Ca(001) in contact with rock salt-type LiF(001) / r2SCAN+rVV10 / interfacial spacing d 2.63 Å